First-principles data

AsF4 (space group No. 1), at p = 6 GPa; r2SCAN+D3(BJ); lowest zone-centre optic mode frequency (negative when imaginary) 45.06 cm^-1
Ti2Mo2S5Te3 (space group P3m1), +1.5% uniaxial strain along [1-100]; r2SCAN+D3(BJ); lowest zone-centre optic mode frequency (negative when imaginary) 15.84 cm^-1
B3 beryllium sulfide, +3% (001) biaxial strain, out-of-plane dimension fixed; PET-OMat-S (machine-learned potential); lowest zone-centre optic mode frequency (negative when imaginary) 508.3 cm^-1
Al2PAsO8 (space group No. 65); LDA; lowest zone-centre optic mode frequency (negative when imaginary) 182.4 cm^-1
C3BrN (space group No. 11); PET-OMAD-S+D3(BJ) (machine-learned potential); lowest zone-centre optic mode frequency (negative when imaginary) 40.85 cm^-1
RuAuSn4 (space group No. 123); PBEsol; lowest zone-centre optic mode frequency (negative when imaginary) 72.40 cm^-1
LaZrPd2Ge2 (space group No. 164); PBEsol; lowest zone-centre optic mode frequency (negative when imaginary) 46.86 cm^-1
PbWF6 (space group No. 149); PBEsol (remark: doubtful: differences from other cells or methods may come from unequal k-meshes, smearings or other settings); lowest zone-centre optic mode frequency (negative when imaginary) 41.17 cm^-1
BaNbAuAs2 (space group I-4m2); MACE-MPA-0 (machine-learned potential); lowest zone-centre optic mode frequency (negative when imaginary) 40.94 cm^-1
CdI2-type SiS2 (space group P-3m1), -0.5% uniaxial strain along [11-20]; rVV10; lowest zone-centre optic mode frequency (negative when imaginary) 221.3 cm^-1
CuS (space group P63mc), +2.4% biaxial strain in the (0001) plane, other dimensions held; PET-OMat-S (machine-learned potential); lowest zone-centre optic mode frequency (negative when imaginary) 22.86 cm^-1
chalcopyrite silver gallium sulfide (space group No. 122), uniaxial [110] strain of +2.4%; HSE06; lowest zone-centre optic mode frequency (negative when imaginary) 38.85 cm^-1